First-principles data

AgLaPd$_2$Pt$_2$ (Imm2); HSEsol; unit cell volume (12 atoms): 214.4 Å³
Fe5NiTe6 (P-3m1); LDA (remark: doubtful: it relaxed to a cell whose proportions differ from the given one's by over 8%); unit cell volume: 197.1 Å³; number of formula units Z: 1